DFT results

According to r²SCAN, hexagonal holmium hydroxide (11-20) (outermost layer 2 H, subsurface O and O) (remark: 4f levels left out) has a bulk CBM minus lowest unoccupied surface-state energy of 0.14 eV and a direction-averaged surface stress (tensile positive) of 0.8 N/m.
According to r²SCAN, the (101) surface of KCuAlF6 (Pnma) (ending in F over Cu and K) has a bulk CBM minus lowest unoccupied surface-state energy of 0.38 eV and a direction-averaged surface stress (tensile positive) of 0.1 N/m.
According to r2SCAN+rVV10, the (110) surface of InAlSb2 (I-42d) (ending in Sb over InAl) has a bulk CBM minus lowest unoccupied surface-state energy of 0.13 eV and a direction-averaged surface stress (tensile positive) of 0.5 N/m.
According to r2SCAN+rVV10, tetragonal Ga2GeTe (1 0 1) (I-42d, tetragonal) (outermost layer half a plane of Ga, subsurface Te) has a bulk CBM minus lowest unoccupied surface-state energy of 0.16 eV and a direction-averaged surface stress (tensile positive) of 1.9 N/m.
At the r2SCAN+rVV10 level, stibnite antimony sulfide (2 0 1) (Pnma, orthorhombic) (outermost layer S, subsurface 2 Sb) shows a bulk CBM minus lowest unoccupied surface-state energy of 0.15 eV and a direction-averaged surface stress (tensile positive) of 0.2 N/m.
At the r2SCAN+U level, the (11-2) surface of MnFeF5 (C2/c) (ending in 2 F over F) shows a bulk CBM minus lowest unoccupied surface-state energy of 0.12 eV and a direction-averaged surface stress (tensile positive) of 1.4 N/m.
At the r²SCAN level, monoclinic Fe2LiN3Sr2 (1 1 0) (C2/c, monoclinic) (outermost layer half a plane of N, subsurface LiSrFe) shows a bulk CBM minus lowest unoccupied surface-state energy of 0.43 eV and a direction-averaged surface stress (tensile positive) of -0.2 N/m.